With r2SCAN+rVV10, we obtain for BaK3SbTe (P-6m2) a unit-cell volume (6 atoms) of 225.2 Å³.
With r²SCAN, we obtain for Tl2AcRa (P4/mmm) a unit-cell volume of 154.4 Å³ and a number of atoms in the cell of 4.
With SOGGA, we obtain for Co2Hf3Si3 (Cmcm) a unit-cell volume of 469.1 Å³ and a number of formula units Z of 4.
With HSE, we obtain for SnCa6S8 (Fm-3m) a unit-cell volume of 1457 Å³ and a number of atoms in the cell of 60.